Computed values

Crystal & Space group & Functional & Remark & Index of refraction & Linear birefringence & experiment \\
\hline
lanthanum(III) phosphate & No. 14 & RPBE & of the electrons alone, at long wavelengths & 1.87 & 0.0838 & refractive index 1.84 (monazite, at 589 nm, greatest principal value) \\
lithium barium niobium nitride (Li3Ba2NbN4) & No. 15 & HSE06, of the electrons alone, at long wavelengths & - & 2.288 & 0.044 & - \\